Crystal & Symmetry & Theory & Result \\
\hline
Y2Ni12P7 & P-6 & r2SCAN & E_above_hull 0.0 meV/atom; cohesive energy of the solid 4.99 eV atom⁻¹; electronic density of states at the Fermi level N(EF) 0.47 per eV per atom; γ_band 23.3 mJ/(mol K²); ρ_calc 7.12 g/cm^3 \\
Ge₂La₄Sb & I4̄2d & r2SCAN & E_above_hull 8 meV/atom; cohesive energy of the solid 4.81 eV atom⁻¹; electronic density of states at the Fermi level N(EF) 0.84 per eV per atom; γ_band 13.93 mJ/(mol K²); ρ_calc 6.35 g/cm^3; DFT+SOC formation energy -1.090 eV atom⁻¹ \\
Co5Ni4 & I4/mmm & r2SCAN & E_above_hull 24 meV/atom; cohesive energy of the solid 4.69 eV atom⁻¹; electronic density of states at the Fermi level N(EF) 0.87 per eV per atom; γ_band 18.45 mJ/(mol K²); ρ_calc 9.22 g/cm^3 \\
Ca₂Ni₄P₃Zn & P4̄m2 & r2SCAN & E_above_hull 44 meV/atom; cohesive energy of the solid 4.23 eV atom⁻¹; electronic density of states at the Fermi level N(EF) 0.53 per eV per atom; γ_band 12.5 mJ/(mol K²); ρ_calc 5.43 g/cm^3 \\
InSeTe₂ & P2₁/m & r2SCAN+rVV10 & E_above_hull 85 meV/atom; cohesive energy of the solid 2.88 eV atom⁻¹; electronic density of states at the Fermi level N(EF) 0.18 per eV per atom; γ_band 1.72 mJ/(mol K²); ρ_calc 6.27 g/cm^3; DFT+SOC formation energy -0.285 eV atom⁻¹ \\
CoHf₃S₆ & R3̄ & r2SCAN & E_above_hull 57 meV/atom; cohesive energy of the solid 5.72 eV atom⁻¹; electronic density of states at the Fermi level N(EF) 0.31 per eV per atom; γ_band 7.3 mJ/(mol K²); ρ_calc 6.73 g/cm^3; DFT+SOC formation energy -1.564 eV atom⁻¹ \\
PtTi & P2₁/m & r2SCAN & E_above_hull 0.0 meV/atom; cohesive energy of the solid 6.19 eV atom⁻¹; electronic density of states at the Fermi level N(EF) 0.62 per eV per atom; γ_band 2.94 mJ/(mol K²); ρ_calc 13 g/cm^3; DFT+SOC formation energy -0.999 eV atom⁻¹ \\
AgAu₂Ba₈N & Cmmm & r2SCAN & E_above_hull 59 meV/atom; cohesive energy of the solid 2.99 eV atom⁻¹; electronic density of states at the Fermi level N(EF) 0.87 per eV per atom; γ_band 24.5 mJ/(mol K²); ρ_calc 5.01 g/cm^3; DFT+SOC formation energy -0.416 eV atom⁻¹ \\
FeNpRh₂ & P4/mmm & r2SCAN & E_above_hull 32 meV/atom; cohesive energy of the solid 5.42 eV atom⁻¹; electronic density of states at the Fermi level N(EF) 1.09 per eV per atom; γ_band 10.28 mJ/(mol K²); ρ_calc 12.88 g/cm^3; DFT+SOC formation energy -0.473 eV atom⁻¹ \\
Rh2CrSn & I4/mmm & r2SCAN & E_above_hull 0.0 meV/atom; cohesive energy of the solid 4.82 eV atom⁻¹; electronic density of states at the Fermi level N(EF) 0.53 per eV per atom; γ_band 5.00 mJ/(mol K²); ρ_calc 10.33 g/cm^3; DFT+SOC formation energy -0.410 eV atom⁻¹ \\
In₄Sc & I4/m & r2SCAN & E_above_hull 113 meV/atom; cohesive energy of the solid 2.94 eV atom⁻¹; electronic density of states at the Fermi level N(EF) 0.71 per eV per atom; γ_band 8.40 mJ/(mol K²); ρ_calc 7.01 g/cm^3 \\
SrMgPd & P-62m & r2SCAN & E_above_hull 19 meV/atom; cohesive energy of the solid 3.05 eV atom⁻¹; electronic density of states at the Fermi level N(EF) 0.36 per eV per atom; γ_band 2.58 mJ/(mol K²); ρ_calc 4.85 g/cm^3 \\
MnFe2Ir5 & Pbam & r2SCAN & E_above_hull 50 meV/atom; cohesive energy of the solid 6.20 eV atom⁻¹; electronic density of states at the Fermi level N(EF) 0.65 per eV per atom; γ_band 12.32 mJ/(mol K²); ρ_calc 17.18 g/cm^3; DFT+SOC formation energy -0.178 eV atom⁻¹ \\
Ca2Cu2AsP & P-6m2 & r2SCAN & E_above_hull 8 meV/atom; cohesive energy of the solid 4.00 eV atom⁻¹; electronic density of states at the Fermi level N(EF) 0.02 per eV per atom; γ_band 0.30 mJ/(mol K²); ρ_calc 4.54 g/cm^3 \\
Ni₃WZn₂ & P4/mmm & r2SCAN & E_above_hull 40 meV/atom; cohesive energy of the solid 4.29 eV atom⁻¹; electronic density of states at the Fermi level N(EF) 0.49 per eV per atom; γ_band 6.96 mJ/(mol K²); ρ_calc 11.25 g/cm^3; DFT+SOC formation energy -0.141 eV atom⁻¹ \\
RuSn₃Y & I4mm & r2SCAN & E_above_hull 172 meV/atom; cohesive energy of the solid 4.36 eV atom⁻¹; electronic density of states at the Fermi level N(EF) 0.37 per eV per atom; γ_band 4.35 mJ/(mol K²); ρ_calc 7.47 g/cm^3; DFT+SOC formation energy -0.318 eV atom⁻¹ \\